Calculated properties

| Compound | Space group | Method | NN Mn–F separation [Å] | NN Mg–F separation [Å] |
|---|---|---|---|---|
| MgMnF5 | No. 2 | r2SCAN+U | 1.83 | 1.94 |